Simulation summary

Crystal; Space group; System; Method; Remark; Maximum zone-center phonon frequency (no LO-TO splitting) [1/cm]
ordered AlP0.5Sb0.5; Pmc21, No. 26; -; GGA-PBEsol; without LO-TO splitting; 420
Ta2SnSrO7; I-4m2, No. 119; -; r²SCAN; "has imaginary modes; without LO-TO splitting"; 753
Zn7CdS6Se2; P3m1, No. 156; -; Stillinger-Weber (force field); without LO-TO splitting; 460
MoNa2O2S2; C2/c, No. 15; -; r²SCAN; without LO-TO splitting; 901
Bi2ZnCaBa; Cmc21, No. 36; +1.5% biaxial strain in the (001) plane, other dimensions held; GGA-PBEsol; without LO-TO splitting; 210
ScNiPdIn; F-43m; -; HSE; without LO-TO splitting; 223
CaScSi3O9H; P-1, No. 2; -; r²SCAN; without LO-TO splitting; 2937
B2 RuGa; Pm-3m; -1.5% biaxial strain in the (001) plane; GGA-PBEsol; without LO-TO splitting; 235